{"compound": "Rb₂NaRuBr₆", "space_group": "#87", "method": "r2SCAN+rVV10", "unit cell volume [Å³]": 602.0, "number of formula units Z": 2, "volume per atom [Å³]": 30.10}